DFT results

DFT (r2SCAN) run on orthorhombic dimolybdenum carbide finished: a-axis thermal pressure coefficient at 300 K = 5.5 MPa/K, temperature derivative of thermal pressure in the b direction at 300 K = 4.0 MPa/K, thermal pressure slope ∂Pth/∂T along c at 300 K = 4.7 MPa/K
DFT (r2SCAN) run on Ca2SnO4 (calcium orthostannate) [Pbam, No. 55] finished: a-axis thermal pressure coefficient at 300 K = 3.9 MPa/K, temperature derivative of thermal pressure in the b direction at 300 K = 3.5 MPa/K, thermal pressure slope ∂Pth/∂T along c at 300 K = 3.8 MPa/K